We ran r2SCAN on La3PdAg2In3 in P-62m and found that its enthalpy of formation is -0.63 eV atom⁻¹.

When FrSnSbTe₃ in #11 is calculated with r²SCAN+rVV10, the enthalpy of formation is -0.50 eV atom⁻¹.

We ran SevenNet-0 (machine-learned potential) on SrHgIn₃ in #107 and found that its enthalpy of formation is -0.33 eV atom⁻¹.

We ran r2SCAN on NbFeGe in #129 and found that its enthalpy of formation is -0.37 eV atom⁻¹.

We ran r2SCAN on KCu₆O₈ in #139 and found that its enthalpy of formation is -0.69 eV atom⁻¹.

When SrCoMoN₃ in #11 is calculated with r2SCAN, the enthalpy of formation is -0.57 eV atom⁻¹.

When MnMoSe₄ in #8 is calculated with r²SCAN+rVV10, the enthalpy of formation is -0.56 eV atom⁻¹.

When K3CdB5O10 in P21/c is calculated with PBE0 (remark: it relaxed far from the starting structure), the enthalpy of formation is -2.33 eV atom⁻¹.

We ran LDA on Ti₃TaAl₄ in #12 and found that its enthalpy of formation is -0.38 eV atom⁻¹.

We ran r²SCAN+rVV10 on NbS₂BrCl in #2 and found that its enthalpy of formation is -1.15 eV atom⁻¹.

When Zr5O4 in I4/m is calculated with r2SCAN, the enthalpy of formation is -2.36 eV atom⁻¹.

We ran r²SCAN+rVV10 on Cs2Cu2ThSe4 in C2/m and found that its enthalpy of formation is -1.33 eV atom⁻¹.

When C11H14N2OS in P-1 is calculated with r²SCAN+rVV10, the enthalpy of formation is -0.17 eV atom⁻¹.

We ran r2SCAN on YSc₃In₄ in #51 and found that its enthalpy of formation is -0.54 eV atom⁻¹.

We ran r2SCAN on K₇Ag₃O₈ in #1 and found that its enthalpy of formation is -1.01 eV atom⁻¹.

We ran r²SCAN+rVV10 on La2SnO in P4/nmm and found that its enthalpy of formation is -2.12 eV atom⁻¹.

We ran r2SCAN on Er2Au5F21 in P-1 and found that its enthalpy of formation is -2.14 eV atom⁻¹.

We ran MACE-MPA-0+D3(BJ) (machine-learned potential) on Cu₂O₃ in #43 and found that its enthalpy of formation is -0.54 eV atom⁻¹.

When beta-AgI in P63mc is calculated with B3LYP, the enthalpy of formation is -0.47 eV atom⁻¹. In the lab, it shows a formation enthalpy of -62 kJ/mol, or -0.321 eV/atom (hexagonal, 298 K).

We ran vdW-DF2 on YTeCl in #129 and found that its enthalpy of formation is -1.89 eV atom⁻¹.

When BaTiAs₂S₈ in #147 is calculated with PBEsol, the enthalpy of formation is -0.67 eV atom⁻¹.

When MgTaZn₂ in #123 is calculated with r2SCAN, the enthalpy of formation is -0.04 eV atom⁻¹.

We ran r2SCAN on Pu₂N₂F in #12 and found that its enthalpy of formation is -2.16 eV atom⁻¹.

We ran r2SCAN on LaMgN₃ in #2 and found that its enthalpy of formation is -0.83 eV atom⁻¹.

When BeHgGeTe₄ in #82 is calculated with HSE06, the enthalpy of formation is -0.24 eV atom⁻¹.

When Ba₆Bi₂P in #14 is calculated with r²SCAN+rVV10, the enthalpy of formation is -1.00 eV atom⁻¹.

When NiFe₂Ti₃(PO₄)₆ in #1 is calculated with r²SCAN+U, the enthalpy of formation is -2.56 eV atom⁻¹.

We ran r2SCAN on BaTa₄O₆ in #123 and found that its enthalpy of formation is -2.67 eV atom⁻¹.

When Cu₅GaP in #123 is calculated with r2SCAN, the enthalpy of formation is -0.08 eV atom⁻¹.

When Ta₂VSi₂Ge in #65 is calculated with PET-MAD-S 1.6 (machine-learned potential), the enthalpy of formation is -0.14 eV atom⁻¹.

We ran r²SCAN+rVV10 on Cu₃SbTe₄ in #121 and found that its enthalpy of formation is -0.06 eV atom⁻¹.

We ran SevenNet-0 (machine-learned potential) on Sb₅AlN₃As₃ in #156 and found that its enthalpy of formation is 0.17 eV atom⁻¹.